SrGa6 (P4/nbm) was studied in SevenNet-l3i5 (machine-learned potential), where its cell volume V equals 294.9 Å³ and its number of formula units Z equals 2. rhombohedral Sc₄Zr₃WN₈ (No. 166) was studied in r²SCAN, where its cell volume V (hexagonal axes, 48 atoms) equals 545.3 Å³. cubic ScIn₂GaBr₆ (No. 225) was studied in r²SCAN, where its cell volume V (Z = 4) equals 1364 Å³. Within LDA, monoclinic Ga₂PAs (No. 6) is found to have a cell volume V of 249.8 Å³ and a number of formula units Z of 3. CdGeBi2 (P-4m2) was studied in GGA-PBE, where its cell volume V (4 atoms) equals 116.7 Å³ and its volume per atom equals 29.19 Å³. Within HSE06, tetragonal Ba₃In₂O₆ (No. 139) is found to have a cell volume V of 380.4 Å³ and a number of formula units Z of 2. Within PET-OMat-S (machine-learned potential), trigonal WMo₃N₄ (No. 164) is found to have a cell volume V of 81.03 Å³ and a number of atoms in the cell of 8. tetragonal Sn₄SbTe₃ (No. 139) was studied in r2SCAN+rVV10, where its cell volume V (16 atoms) equals 490.2 Å³. Ge3Cl2Br4 (P-3m1) was studied in rev-vdW-DF2, where its cell volume V (9 atoms) equals 253.8 Å³. Within r²SCAN, tetragonal Ba₃CoO₅ (No. 130) is found to have a cell volume V (36 atoms) of 620.6 Å³ and a volume per atom of 17.24 Å³. Within r²SCAN, tetragonal ZrTaSi (No. 139) is found to have a cell volume V of 218.0 Å³ and a number of atoms in the cell of 12. orthorhombic SrAgAl₂Si (No. 44) was studied in PET-MAD-S 1.6 (machine-learned potential), where its cell volume V (10 atoms) equals 207.5 Å³. orthorhombic In₃Ga₃As₂P₄ (No. 25) was studied in GGA-PBEsol, where its cell volume V (Z = 1) equals 282.1 Å³. Within r²SCAN, rhombohedral Sr₃TbHg₃Tl (No. 166) is found to have a cell volume V (hexagonal axes, 24 atoms) of 715.4 Å³. orthorhombic Ag₂SnS₂Te (No. 44) was studied in HSE06, where its cell volume V (12 atoms) equals 331.0 Å³. Within r2SCAN+rVV10, monoclinic YOBr₃ (No. 4) is found to have a cell volume V of 246.3 Å³, a number of formula units Z of 2 and a volume per atom of 24.63 Å³. rhombohedral AuNiS₂ (No. 166) was studied in r²SCAN, where its cell volume V (hexagonal axes) equals 207.7 Å³ and its number of formula units Z equals 3. rhombohedral CdZn₃STe₃ (No. 160) was studied in Stillinger-Weber (force field), where its cell volume V (hexagonal axes, 24 atoms) equals 657.7 Å³ and its volume per atom equals 27.40 Å³. cubic CsRbAgSbCl₆ (No. 216) was studied in r²SCAN, where its cell volume V (40 atoms) equals 1209 Å³ and its volume per atom equals 30.23 Å³. Within HISS, Mg6Cu2AuBi3 (Immm) is found to have a cell volume V (24 atoms) of 536.5 Å³. trigonal CsGeSbBr₆ (No. 149) was studied in r²SCAN, where its cell volume V equals 373.3 Å³, its number of atoms in the cell equals 9 and its volume per atom equals 41.48 Å³. Within r²SCAN, rhombohedral NaSc₃S₄ (No. 166) is found to have a cell volume V (hexagonal axes) of 451.7 Å³, a number of formula units Z of 3 and a volume per atom of 18.82 Å³. monoclinic MnCo₂Ni₂ (No. 12) was studied in r²SCAN (remark: doubtful), where its cell volume V equals 112.6 Å³ and its number of formula units Z equals 2. monoclinic YCoNi₃Sn (No. 10) was studied in r²SCAN (remark: doubtful: a missing or small moment may come from starting with too little spin, or none), where its cell volume V (6 atoms) equals 89.43 Å³. Within r²SCAN, monoclinic Y₈MnFe₄Sc₃O₂₄ (No. 9) is found to have a cell volume V of 1858 Å³, a number of atoms in the cell of 160 and a volume per atom of 11.61 Å³. Within GGA-PBEsol, cubic perovskite strontium zirconate is found to have a cell volume V of 70.36 Å³ and a number of formula units Z of 1. orthorhombic ZnBiP₁₄ (No. 62) was studied in r²SCAN, where its cell volume V (Z = 4) equals 1360 Å³ and its volume per atom equals 21.25 Å³. Within r²SCAN, orthorhombic Sc₂Hf₃N₄ (No. 71) is found to have a cell volume V (Z = 2) of 229.7 Å³ and a volume per atom of 12.76 Å³. Within BLYP, Co2FeSi (Fm-3m) is found to have a cell volume V (Z = 4) of 185.9 Å³. LiNiBr4 (I-4) was studied in HSE06 (remark: not the ground state), where its cell volume V (12 atoms) equals 400.2 Å³. cubic LiNiIrGe (No. 216) was studied in r²SCAN, where its cell volume V equals 192.6 Å³ and its number of atoms in the cell equals 16. tetragonal Ca₂WSeO₈ (No. 82) was studied in GGA-PBEsol, where its cell volume V equals 302.3 Å³, its number of atoms in the cell equals 24 and its volume per atom equals 12.60 Å³.